[r2SCAN+U with independent particles and r2SCAN+U's gap, where absorption reaches 1 per μm] CaCu2O4 (space group I41/a) (remark: 0.35 eV above the gap): optical absorption edge taken at α = 1 μm⁻¹ = 1.36 eV